Formula; Space group; Method; Elastic shear modulus [GPa]; Young's modulus E [GPa]
Ni-Rh compound Ni5Rh6; #2; DFT (r2SCAN); 111; 287